First-principles data

r²SCAN gives SrGa3Al (I4mm) an average Bader charge of Sr of 1.37 e, an average Bader charge of Ga of -0.77 e and an average Bader charge of Al of 0.96 e.
r2SCAN+U+rVV10 predicts that CuCd3Cl8 (C2/m) has an average Bader charge of Cu of 1.05 e, an average Bader charge of Cd of 1.21 e and an average Bader charge of Cl of -0.59 e.
r2SCAN+rVV10 gives CuLaTe2 (P21/c) an average Bader charge of La of 1.72 e, an average Bader charge of Cu of 0.18 e and an average Bader charge of Te of -0.95 e.
r²SCAN predicts that Mg2Pd8Al (C2/m) has an average Bader charge of Mg of 1.59 e, an average Bader charge of Pd of -0.62 e and an average Bader charge of Al of 1.76 e.